Calculated properties

TaTiNdO₆ [Pc]
functional: r2SCANh
remark: 4f moments left out
net magnetisation per formula unit: 0.00 Bohr magnetons

HfSnB₂O₆ [R-3]
functional: DFT (r2SCAN)
net magnetisation per formula unit: 0.00 Bohr magnetons

BiAgRb₂Br₆ [Fm-3m]
functional: r2SCAN+rVV10
net magnetisation per formula unit: 0.00 Bohr magnetons

BiBa₂Rb₃I₄ [P6₃/mmc]
functional: DFT (r2SCAN)
net magnetisation per formula unit: 0.00 Bohr magnetons

In₂Hf₅H₄ [I4/mmm]
functional: DFT (r2SCAN)
net magnetisation per formula unit: 0.00 Bohr magnetons

ScFeO3 [R-3c]
functional: PBEsol+SOC
remark: another spin order may be lower
net magnetisation per formula unit: 1.00 Bohr magnetons

Sr5Mg2Zn [Pbam]
functional: DFT (r2SCAN)
net magnetisation per formula unit: 0.00 Bohr magnetons

tetragonal strontium zirconate [I4/mcm]
functional: DFT (r2SCAN)
net magnetisation per formula unit: 0.00 Bohr magnetons

Al₃Fe₃Mn₂ [Immm]
functional: DFT (r2SCAN)
net magnetisation per formula unit: 0.00 Bohr magnetons

CoPdNi2 [C2/m]
functional: DFT-PBEsol
remark: another spin order may be lower
net magnetisation per formula unit: 3.42 Bohr magnetons

Au₄Pt₅Pd₃ [P-1]
functional: DFT (r2SCAN)
net magnetisation per formula unit: 0.00 Bohr magnetons

NpCuCl₅ [C2/c]
functional: r2SCAN+U+rVV10
net magnetisation per formula unit: 3.00 Bohr magnetons

In₂V₃O₈ [P4bm]
functional: DFT (r2SCAN)
remark: another spin order may be lower
net magnetisation per formula unit: 1.00 Bohr magnetons

GaCo₅C₂ [Immm]
functional: hybrid DFT (HSE06)
remark: not the ground state
net magnetisation per formula unit: 7.45 Bohr magnetons

Pb₂BaCl₆ [P-62m]
functional: vdW-DF-cx
net magnetisation per formula unit: 0.00 Bohr magnetons

Cu₂Ni₁₅Sr₂ [R-3m]
functional: DFT (r2SCAN)
net magnetisation per formula unit: 8.44 Bohr magnetons

V₄KO₁₀ [Cmcm]
functional: r2SCAN+D4
remark: in its own antiferromagnetic order
net magnetisation per formula unit: 0.00 Bohr magnetons

Th₃CaN₄ [Pm-3m]
functional: DFT (r2SCAN)
net magnetisation per formula unit: 0.00 Bohr magnetons

Cu₄Co₃Ti₃ [P3m1]
functional: DFT (r2SCAN)
remark: another spin order may be lower
net magnetisation per formula unit: 5.38 Bohr magnetons

Tl2PuCl6 [P-3m1]
functional: HISS
remark: another spin order may be lower
net magnetisation per formula unit: 4.00 Bohr magnetons

AlTlO₃ [Pnma]
functional: r2SCAN+rVV10
net magnetisation per formula unit: 0.00 Bohr magnetons

WNiCu₂O₆ [R3]
functional: PBE+U
remark: another spin order may be lower
net magnetisation per formula unit: 4.0 Bohr magnetons

Ta₃Sc₂KO₂N₃ [P3m1]
functional: DFT (r2SCAN)
net magnetisation per formula unit: 0.00 Bohr magnetons

YSiB₂O₅N [P-1]
functional: DFT (r2SCAN)
net magnetisation per formula unit: 0.00 Bohr magnetons

Sr3PdVO6 [R-3c]
functional: DFT (r2SCAN)
net magnetisation per formula unit: 0.00 Bohr magnetons

GeBrCl [R3m]
functional: DFT (r2SCAN)
net magnetisation per formula unit: 0.00 Bohr magnetons

CrLuSr₃O₆ [R-3c]
functional: r2SCAN+U
net magnetisation per formula unit: 0.00 Bohr magnetons

AlCuNa₂Sb₂ [P-4m2]
functional: DFT (r2SCAN)
net magnetisation per formula unit: 0.00 Bohr magnetons

LaBaSiN₃ [Cmce]
functional: DFT (r2SCAN)
net magnetisation per formula unit: 0.00 Bohr magnetons

Sn₃Te [P4/mmm]
functional: r2SCAN+rVV10
net magnetisation per formula unit: 0.00 Bohr magnetons

InZn₂Co [P2₁]
functional: DFT (r2SCAN)
remark: the magnetic order is undecided
net magnetisation per formula unit: 1.6 Bohr magnetons

CrMoN2 [P63/mmc]
functional: DFT (r2SCAN)
net magnetisation per formula unit: 0.00 Bohr magnetons